* Mn2IrO4 (P2/m): v2-sregTM (remark: another spin order may be lower) total spin moment 9.00 μB per formula unit
* BeAl15Hf7O36(AsO4) (P1): r²SCAN0 total spin moment 0.00 μB per formula unit
* KBaTlGe (F-43m): r²SCAN total spin moment 0.00 μB per formula unit
* FePt5 (Cmmm): HSE06 total spin moment 5.94 μB per formula unit
* NaMg5Nb5O17(SO4) (P1): r²SCANh total spin moment 0.00 μB per formula unit
* CrPd4 (I4/m): HSEsol (remark: not the ground state) total spin moment 3.64 μB per formula unit
* CaRhAs (P213): PBE total spin moment 0.00 μB per formula unit
* W2ReC3 (P-6m2): r²SCAN total spin moment 0.00 μB per formula unit
* LiAsTeO6 (R3): r²SCAN+rVV10 total spin moment 0.00 μB per formula unit
* CrSi2N4 (R3m): r²SCAN total spin moment 0.00 μB per formula unit
* Ba2DyBiO6 (Fm-3m): r²SCAN (remark: 4f moments left out) total spin moment 0.00 μB per formula unit
* Sr2CuGe2O7 (P-421m): r²SCAN+D3(BJ) (remark: other calculations of this phase find no net moment) total spin moment 1.00 μB per formula unit
* RbSiTe2 (Fmm2): r²SCAN total spin moment 0.00 μB per formula unit
* BaAgCrTe3 (P21/m): WC (remark: other calculations of this phase find no net moment) total spin moment 3.0 μB per formula unit
* Cd16Zn7SnSe16S8 (Pm): HSEsol total spin moment 0.00 μB per formula unit
* CoPt3 (Pm-3m): r²SCAN total spin moment 3.11 μB per formula unit